## cubic niobium monocarbide, dilute Cm solute
r2SCAN results
heat of solution of Cm on Nb's site: 0.27 eV
heat of solution of Cm on Nb's site at saturation: 0.98 eV
change of volume by one atom of Cm on Nb's site: 8.0 Å³
binding energy of Cm on Nb's site with a vacancy: 0.23 eV